formula & space group & theory & result \\
\hline
Zr6TiIn & P4/mmm & DFT (r2SCAN) & cell volume V (8 atoms) 177.8 Å³ \\
tetragonal ZrTi$_{2}$GeO$_{8}$ & I$\bar{4}$, No. 82 & DFT-PBEsol & unit cell volume (24 atoms) 238.8 Å³; volume per atom 9.951 Å³ \\
trigonal Pd$_{2}$In$_{3}$ & P$\bar{3}$m1, No. 164 & DFT-PBEsol & unit cell volume (5 atoms) 98.07 Å³ \\
C15 LuAl$_{2}$ & - & LAK & volume of the unit cell 463.4 Å³; number of formula units Z 8 \\
tetragonal lead(II,IV) oxide & - & DFT-PBEsol & volume of the conventional unit cell 520.5 Å³; number of formula units Z 4 \\
Na2SrMg(PO4)2 & P21/c & DFT (r2SCAN) & unit-cell volume 647.4 Å³; number of formula units Z 4; volume per atom 11.56 Å³ \\
RbCmP4O12 & C2/c & DFT (r2SCAN) & cell volume (72 atoms) 1002 Å³ \\
orthorhombic LaMnHfO$_{5}$ & Pbam, No. 55 & r2SCAN+U & unit cell volume 424.0 Å³; number of formula units Z 4 \\
tetragonal Ta$_{12}$Cu$_{3}$Ni & I4/mmm, No. 139 & r2SCAN+rVV10 & unit cell volume (Z = 2) 520.7 Å³ \\
monoclinic RbNa$_{2}$Sc$_{3}$Se$_{6}$ & Cm, No. 8 & DFT (r2SCAN) & unit cell volume 603.7 Å³; number of atoms in the cell 24; volume per atom 25.15 Å³ \\
trigonal Ca$_{24}$Co$_{5}$InO$_{36}$ & P$\bar{3}$, No. 147 & r2SCAN+U & unit cell volume (Z = 1) 812.5 Å³ \\
hexagonal Fe$_{5}$N & P$\bar{6}$m2, No. 187 & DFT (r2SCAN) & unit-cell volume 66.48 Å³; number of formula units Z 1 \\
rhombohedral TiCrC & R3m, No. 160 & MACE-MPA-0 (machine-learned potential) & cell volume V (hexagonal axes) 98.67 Å³; number of formula units Z 3 \\
Rb3CoO2 & Pnma & DFT (r2SCAN) & unit cell volume (24 atoms) 585.1 Å³ \\
monoclinic Sr$_{4}$RhTaO$_{8}$ & C2/m, No. 12 & SevenNet-0 (machine-learned potential) & cell volume 410.7 Å³; number of atoms in the cell 28 \\
monoclinic La$_{2}$NiCu & P2$_{1}$/m, No. 11 & DFT-PBEsol & unit cell volume 182.9 Å³; number of formula units Z 2 \\
K2O6RuSc & Fm-3m, #225 & DFT (r2SCAN) & unit cell volume (Z = 4) 505.7 Å³; volume per atom 12.64 Å³ \\
orthorhombic Sc$_{3}$SeTe$_{2}$ & Immm, No. 71 & hybrid DFT (HSE06) & cell volume V (12 atoms) 282.7 Å³ \\
Ruddlesden-Popper Ba$_{2}$ZrO$_{4}$ & I4/mmm, No. 139 & vdW-DF & unit cell volume (14 atoms) 250.7 Å³ \\
tetragonal RbInTe$_{2}$ & I4/mcm, No. 140 & DFT (r2SCAN) & cell volume 599.2 Å³; number of formula units Z 4; volume per atom 37.45 Å³ \\
orthorhombic Au$_{3}$Al & Immm, No. 71 & DFT-PBEsol & unit cell volume (Z = 2) 133.3 Å³ \\
MgCoSi & P4/nmm & DFT (r2SCAN) & unit cell volume (6 atoms) 86.70 Å³ \\
triclinic Al$_{2}$B$_{2}$PSbAs$_{2}$ & P1, No. 1 & DFT (r2SCAN) & unit cell volume 300.1 Å³; number of atoms in the cell 16; volume per atom 18.75 Å³ \\
orthorhombic CaO$_{2}$ (calcium peroxide) & Immm, No. 71 & DFT (r2SCAN) & volume of the conventional unit cell 76.18 Å³; number of atoms in the cell 6 \\
tetragonal Ag$_{8}$In & I4/mmm, No. 139 & DFT (r2SCAN) & unit cell volume 319.5 Å³; number of formula units Z 2 \\
hexagonal YScNi$_{4}$Ga$_{2}$ & P$\bar{6}$m2, No. 187 & SevenNet-l3i5 (machine-learned potential) & unit cell volume (8 atoms) 124.2 Å³ \\
triclinic Na$_{4}$NiO$_{4}$ & P$\bar{1}$, No. 2 & r2SCAN+U & cell volume 232.6 Å³; number of formula units Z 2; volume per atom 12.92 Å³ \\
cubic NiMo$_{2}$ & Fm$\bar{3}$m, No. 225 & SevenNet-0 (machine-learned potential) & unit cell volume 192.6 Å³; number of formula units Z 4 \\
rhombohedral CeAuAl$_{4}$Ge$_{2}$ & R$\bar{3}$m, No. 166 & DFT (r2SCAN) & volume of the conventional unit cell (hexagonal axes) 492.2 Å³; number of atoms in the cell 24 \\
tetragonal Ru$_{3}$Pt$_{3}$Ga & P4/nmm, No. 129 & DFT (r2SCAN) & conventional cell volume (Z = 2) 201.5 Å³; volume per atom 14.39 Å³ \\
monoclinic Sr$_{2}$CaCl$_{6}$ & C2/m, No. 12 & DFT (r2SCAN) & unit cell volume 505.9 Å³; number of formula units Z 2 \\
zinc-blende GaN & F-43m & DFT-PBEsol & unit-cell volume 90.91 Å³; number of formula units Z 4 \\